Calculations on cobalt germanide (Co19Ge12) (#1) with r²SCAN yield a volume of the conventional unit cell (Z = 1) of 381.6 Å³.
Calculations on rhodium bismuth sulfide (RhBiS) (#198) with GGA-PBEsol yield a volume of the conventional unit cell (12 atoms) of 230.6 Å³.
With r²SCAN, we obtain for Ca1 Ge1 Pd2 Si1 (#129) a volume of the conventional unit cell (Z = 2) of 181.0 Å³.
Calculations on cerium silicide (Ce2Si7) (#65) with r²SCAN yield a volume of the conventional unit cell of 310.9 Å³ and a number of atoms in the cell of 18.
With GGA-PBEsol, we obtain for TiAl (Pnma) a volume of the conventional unit cell (8 atoms) of 126.5 Å³.
Calculations on V4Co5P5 (I-4) with PET-OMat-S (machine-learned potential) yield a volume of the conventional unit cell of 373.3 Å³ and a number of formula units Z of 2.
With r2SCAN+U, we obtain for F5 Na1 O1 Pu1 Rb2 (#107) a volume of the conventional unit cell of 357.0 Å³, a number of formula units Z of 2 and a volume per atom of 17.85 Å³.
With r²SCAN, we obtain for dysprosium gallium garnet (Dy3Ga5O12) a volume of the conventional unit cell of 1846 Å³ and a number of atoms in the cell of 160.
With revPBE+D3, we obtain for N3 P1 Zn2 (#36) a volume of the conventional unit cell (Z = 4) of 249.8 Å³.
With r²SCAN, we obtain for silver gold germanide (Ag3Au4Ge) (#139) a volume of the conventional unit cell (16 atoms) of 279.5 Å³.
Calculations on ZrPtZn (P-62m) with r2SCAN+D3(BJ)-ATM yield a volume of the conventional unit cell of 155.0 Å³ and a number of formula units Z of 3.
With HSE, we obtain for the Hf-In compound Hf3In5 (#65) a volume of the conventional unit cell (16 atoms) of 349.3 Å³ and a volume per atom of 21.83 Å³.
With r²SCAN, we obtain for magnesium cadmium mercury sulfide (Mg3Cd2HgS6) (#156) a volume of the conventional unit cell (12 atoms) of 289.7 Å³.
With r2SCAN+rVV10, we obtain for AgGaSnSe4 (I-4) a volume of the conventional unit cell (14 atoms) of 373.9 Å³ and a volume per atom of 26.71 Å³.
Calculations on the Co-Ag compound Co3Ag (#59) with PET-OMat-S (machine-learned potential) yield a volume of the conventional unit cell (8 atoms) of 101.5 Å³.
Calculations on C1 Ge1 La1 Mo2 Si1 (#99) with GGA-PBEsol yield a volume of the conventional unit cell of 97.64 Å³ and a number of formula units Z of 1.
Calculations on CaAl2Si2-type BaMg2As2 (P-3m1) with r²SCAN yield a volume of the conventional unit cell (Z = 1) of 135.6 Å³ and a volume per atom of 27.13 Å³.
With TM, we obtain for quaternary Heusler CrFeCoGe (#216) a volume of the conventional unit cell (16 atoms) of 180.5 Å³.
With GGA-PBE, we obtain for CrHfTaO6 (Fdd2) a volume of the conventional unit cell (72 atoms) of 932.4 Å³.
With r²SCAN, we obtain for Ba2ZnSe3 (Pnma) a volume of the conventional unit cell of 722.2 Å³, a number of atoms in the cell of 24 and a volume per atom of 30.09 Å³.
Calculations on ZnCr2O4 (I41/amd) with PET-OMat-S (machine-learned potential) (remark: doubtful) yield a volume of the conventional unit cell of 305.1 Å³ and a number of formula units Z of 4.
With SevenNet-0 (machine-learned potential), we obtain for stannite Cu2CdSnS4 (I-42m) a volume of the conventional unit cell of 348.2 Å³ and a number of formula units Z of 2.
With r²SCAN, we obtain for AlW3 (Immm) a volume of the conventional unit cell (Z = 2) of 124.7 Å³.
Calculations on AgI (F-43m) with vdW-DF yield a volume of the conventional unit cell of 318.4 Å³, a number of atoms in the cell of 8 and a volume per atom of 39.80 Å³.
Calculations on barium hafnium titanium oxide (Ba8HfTi7O24) (#139) with r²SCAN yield a volume of the conventional unit cell of 1038 Å³ and a number of formula units Z of 2.
Calculations on barium iron oxide (Ba6FeO7) (#71) with r2SCAN+U yield a volume of the conventional unit cell of 552.4 Å³, a number of formula units Z of 2 and a volume per atom of 19.73 Å³.
With GGA-PBEsol, we obtain for manganese cobalt germanide (MnCoGe) (#194) a volume of the conventional unit cell of 70.18 Å³ and a number of atoms in the cell of 6.
Calculations on the Fe-Rh-Pd-Al compound FeRhPdAl (#47) with MACE-MPA-0 (machine-learned potential) (remark: not the ground state) yield a volume of the conventional unit cell (4 atoms) of 55.92 Å³ and a volume per atom of 13.98 Å³.
Calculations on TaNi6Sn (P4/mmm) with rVV10 yield a volume of the conventional unit cell (Z = 1) of 103.7 Å³.
With r²SCAN, we obtain for the Re-Mn-Rh compound ReMnRh3 (#107) a volume of the conventional unit cell of 138.8 Å³ and a number of atoms in the cell of 10.
With r2SCAN+U, we obtain for rubidium manganese chromium oxide (RbMnCr2O8) (#2) a volume of the conventional unit cell of 188.0 Å³ and a number of formula units Z of 1.
Calculations on thallium gallium aluminum nitride (TlGa3AlN5) (#160) with PET-MAD-S 1.6+D3(BJ) (machine-learned potential) yield a volume of the conventional unit cell (hexagonal axes) of 364.3 Å³, a number of atoms in the cell of 30 and a volume per atom of 12.14 Å³.